First-principles data

formula; symmetry; method; Ce(III) 5d level depth below EC (est.) [eV]
rhombohedral KLuO2; R-3m, rhombohedral; PBEsol, at the ground state's structure; 0.41
rhombohedral Gd3YO6; R-3, rhombohedral; PBEsol, at the ground state's structure; -0.13